Crystal & Space group & System & Functional & Remark & Result \\
\hline
La$_2$AuScTe$_5$ & Cmc2$_1$ & - & r2SCAN+rVV10 & - & effective mass of electrons along the crystallographic a axis 0.39 m_e; conduction-band effective mass along c 0.68 m_e; electron effective mass along [010] 0.92 m_e \\
epsilon-Cu$_3$Sn & Cmcm & for T = 300 K & r2SCAN & - & median free path ℓ of the phonons that carry heat 6.5 nm; median phonon group velocity (heat-carrying modes) 1.9 km s⁻¹; median phonon lifetime (heat-carrying modes) 3.3 ps \\
Nd$_3$Si$_2$O$_8$Cl & Pnma & - & r2SCAN & 4f levels left out & energy above the hull (EAH) 0.0 meV/atom; density 5.27 g/cm³ \\
Hf(CO3)2 & P21/c & - & r2SCAN+rVV10 & - & ΔE$_f$ -2.19 eV atom⁻¹ \\